Simulation summary

- Cd3S2Te in Cm, P1 order: DFT (LDA) (remark: doubtful: it includes the strain energy of another functional's geometry) energy relative to the Imm2 order 16.08 meV/atom